## In3GaN2SbAs [Cm]
DFT-PBEsol results
unit cell volume (Z = 2): 332.8 Å³

## Ag2HfCl6 [P-31m]
r2SCAN+rVV10 results
unit cell volume (Z = 1): 225.5 Å³

## Zr3W [Immm]
DFT-r2SCAN results
unit cell volume: 169.4 Å³
number of formula units Z: 2
volume per atom: 21.17 Å³

## Ag2CdSnTe4 [I-4]
HSEsol results
unit cell volume: 523.5 Å³
number of formula units Z: 2
volume per atom: 32.72 Å³

## Mg2V4O9 [C2/c]
DFT-r2SCAN results
unit cell volume (60 atoms): 592.2 Å³

## Ag3SbS2Te2 [C2]
MACE-MPA-0 (machine-learned potential) results
unit cell volume: 466.2 Å³
number of atoms in the cell: 16

## Fe3Sb [I4/mmm]
DFT-r2SCAN results
unit cell volume: 111.9 Å³
number of formula units Z: 2

## LiSeSbS [Pm]
DFT-PBEsol results
unit cell volume (4 atoms): 88.19 Å³

## TiNbSn2As2 [P4mm]
PET-MAD-S 1.6 (machine-learned potential) results
unit cell volume: 119.7 Å³
number of formula units Z: 1
volume per atom: 19.95 Å³

## Li7V2O6F3 [C2/m]
r2SCAN+U results
unit cell volume (Z = 2): 301.7 Å³
volume per atom: 8.380 Å³

## YAgSeS [Cm]
DFT-r2SCAN results
unit cell volume (16 atoms): 396.9 Å³

## LuY2CuO6 [P-1]
DFT-r2SCAN results
unit cell volume: 126.8 Å³
number of formula units Z: 1

## AuGaTiS4 [P21/c]
r2SCAN+rVV10 results
unit cell volume: 1183 Å³
number of formula units Z: 8

## VTe4 [P4/mcc]
DFT-PBEsol results
unit cell volume: 270.9 Å³
number of formula units Z: 2

## ZrNiGe [P63mc]
PET-OMat-S (machine-learned potential) results
unit cell volume (Z = 2): 96.47 Å³

## InGa5N6 [Cm]
GFN1-xTB (tight binding) results
unit cell volume (Z = 2): 326.1 Å³
volume per atom: 13.59 Å³

## ordered In0.4Ga0.2Al0.4Sb [I-4m2]
PET-OMAD-S+D3(BJ) (machine-learned potential) results
unit cell volume (20 atoms): 600.3 Å³

## Ba6Bi3Se2 [I4/mmm]
DFT-r2SCAN results
unit cell volume (Z = 2): 1030 Å³

## AgCu2Sn4 [R-3m]
DFT-PBEsol results
unit cell volume (hexagonal axes, 21 atoms): 437.3 Å³

## CsRb3Br3I [Amm2]
AM05 results
unit cell volume: 746.9 Å³
number of atoms in the cell: 16
volume per atom: 46.68 Å³

## BaHfTi2O7 [Imma]
DFT-r2SCAN results
unit cell volume: 542.0 Å³
number of formula units Z: 4

## InGaB3P5 [Cm]
DFT-PBEsol results
unit cell volume: 305.5 Å³
number of atoms in the cell: 20

## Sn2TeSe4S2 [C2]
r2SCAN+D3(BJ) results
unit cell volume (18 atoms): 466.8 Å³

## CaMn2SnBi [P3m1]
DFT-r2SCAN results
unit cell volume: 135.8 Å³
number of atoms in the cell: 5